Calculated properties

compound	space group	theory	remark	result
Y6Ga6Se2S	C2/m	r²SCAN	-	cell volume 657.7 Å³; number of formula units Z 2
cubic antiperovskite Sr3PN	-	r²SCAN	-	volume of the conventional unit cell 128.8 Å³; number of atoms in the cell 5
AlSnAsO6	P312	HSE06	-	cell volume (9 atoms) 87.93 Å³
Ti2Pd3	Cmcm	PBE	-	unit cell volume 314.8 Å³; number of formula units Z 4; volume per atom 15.74 Å³
SnMoS3Te	P3m1	LDA	-	unit cell volume (Z = 1) 124.9 Å³
TiSi2O5	P-1	r²SCAN	-	volume of the unit cell (48 atoms) 598.6 Å³; volume per atom 12.47 Å³
SrMg2Hg6	Immm	PET-OMAD-S (machine-learned potential)	doubtful: it relaxed to a cell whose proportions differ from the given one's by over 8%	volume of the unit cell (18 atoms) 424.2 Å³
CuAlCr4S8	F-43m	r²SCAN	-	cell volume 981.1 Å³; number of formula units Z 4; volume per atom 17.52 Å³
Sc4P3	I-43d	r²SCAN	-	cell volume V (Z = 4) 498.7 Å³
D022 TaPd3	-	PBEsol	-	volume of the unit cell (8 atoms) 119.4 Å³
SrMg2PAs	P3m1	LDA	-	volume of the unit cell 114.7 Å³; number of formula units Z 1
TaSi5C6	P3m1	PET-OMat-S (machine-learned potential)	-	volume of the conventional unit cell (Z = 1) 133.4 Å³
ordered Bi2Se0.5Te2.5	P2/m	rev-vdW-DF2	-	unit cell volume (10 atoms) 338.7 Å³; volume per atom 33.87 Å³
beta-cadmium indium selenide	I-4	r²SCAN+rVV10	-	unit cell volume 400.7 Å³; number of formula units Z 2
CdPoO3	Pna2_1	PBEsol	-	unit cell volume 283.6 Å³; number of formula units Z 4
Ag2V3S6Te	P-62m	PBEsol	-	conventional cell volume (12 atoms) 203.3 Å³; volume per atom 16.94 Å³
Ru4Cu	I4/m	MACE-MPA-0 (machine-learned potential)	-	unit-cell volume 135.3 Å³; number of atoms in the cell 10
vacancy-ordered double perovskite cesium tin(IV) iodide	-	r²SCAN+D4	-	unit cell volume (36 atoms) 1614 Å³; volume per atom 44.83 Å³
Ag2AlGaO4	R-3m	HSE12s	-	conventional cell volume (hexagonal axes) 273.1 Å³; number of formula units Z 3; volume per atom 11.38 Å³
TaW2AlC2	P6_3/mmc	PBEsol	-	cell volume 150.0 Å³; number of atoms in the cell 12
Pb8Se3Te2S3	P2/m	PET-MAD-S 1.6 (machine-learned potential)	-	unit-cell volume 479.7 Å³; number of formula units Z 1
BiSbSe3	Cc	r²SCAN	doubtful: it relaxed to a cell whose proportions differ from the given one's by over 8%	unit-cell volume (20 atoms) 619.7 Å³
ordered W0.75Mo0.25O3	I4mm	PET-OMat-S (machine-learned potential)	-	unit cell volume 458.2 Å³; number of atoms in the cell 32; volume per atom 14.32 Å³
LiMgLa2Co2Si4	C222	PET-OMat-S (machine-learned potential)	-	cell volume (Z = 2) 354.7 Å³
anti-K2NiF4-type Sr4Sb2O	-	r²SCAN	-	unit-cell volume (Z = 2) 429.1 Å³
BaCaTi2O6	P4/mmm	r²SCAN+D3(BJ)-ATM	-	volume of the unit cell 120.0 Å³; number of atoms in the cell 10
VFePd4	Cmmm	PBEsol	doubtful	cell volume V 165.1 Å³; number of atoms in the cell 12
Cr3W5	Im-3m	PET-OMat-S (machine-learned potential)	-	unit cell volume 232.5 Å³; number of atoms in the cell 16
Zr6Ta3Ir2Rh	Cmmm	r²SCAN	-	unit cell volume (Z = 2) 455.6 Å³
magnesium heptaboride (MgB7)	Imma	r²SCAN+rVV10	-	unit cell volume 502.4 Å³; number of formula units Z 8
HfFeGe	P-62m	PBEsol	-	unit-cell volume 132.3 Å³; number of formula units Z 3; volume per atom 14.70 Å³
Sc2TiCo2	I4/mmm	PBE	-	unit cell volume 165.7 Å³; number of formula units Z 2; volume per atom 16.57 Å³